crystal & space group & theory & remark & result \\
\hline
HfZrO$_3$S & No. 25 & vdW-DF-C09 & - & cell volume 87.64 Å³; number of formula units Z 1 \\
W$_3$MoO$_{12}$ & No. 47 & PET-MAD-S 1.6 (machine-learned potential) & - & cell volume 218.5 Å³; number of atoms in the cell 16 \\
CeN$_2$OTh & P3m1 & r2SCAN & - & cell volume (5 atoms) 77.20 Å³ \\
Ca$_2$NiSbO$_6$ & No. 225 & PBEsol & - & cell volume 454.6 Å³; number of formula units Z 4 \\
ZnGaSnBi$_3$ & No. 44 & SevenNet-l3i5 (machine-learned potential) & - & cell volume 422.6 Å³; number of formula units Z 2 \\
Ta$_3$Ru & No. 223 & OFR2 & - & cell volume (Z = 2) 133.9 Å³ \\
Y$_2$ZnFe$_3$ & No. 166 & HSE06 & doubtful & cell volume (hexagonal axes, Z = 3) 343.7 Å³ \\
GeTe & No. 83 & MS2 & - & cell volume 499.1 Å³; number of atoms in the cell 16 \\
Cd$_3$PAs & No. 67 & PBEsol & - & cell volume (Z = 4) 486.3 Å³ \\
LaAuGa & No. 44 & r2SCAN & - & cell volume 278.6 Å³; number of formula units Z 4; volume per atom 23.22 Å³ \\
wurtzite GaP & No. 186 & WC & - & cell volume (4 atoms) 81.97 Å³ \\
MgZnSSe & No. 160 & CHGNet 0.3.0 (machine-learned potential) & - & cell volume (hexagonal axes) 561.9 Å³; number of atoms in the cell 24 \\